Computed values

Within HSE06, TlCaTeI (R3m) is found to have a calculated least direct gap of 2.98 eV, a calculated band gap with spin-orbit coupling of 2.16 eV and a calculated least direct gap with spin-orbit coupling of 2.66 eV.
1T-ZrSe$_2$ (No. 164) was studied in HSE06 with spin–orbit coupling, where its undoped carriers of each sign (600 K) equals 4e+16 per cm³ and its undoped carriers of each sign (900 K) equals 1.1e+18 per cm³.
Within r²SCAN, cubic CuMn$_5$S$_8$ (No. 216) is found to have a net magnetic moment of 0.71 μB per atom.
Within r²SCAN, orthorhombic YBiO$_3$ (No. 62) is found to have an elastic constant (C44) of 72.2 GPa, an elastic constant (C55) of 50.4 GPa and an elastic constant (C66) of 54.7 GPa.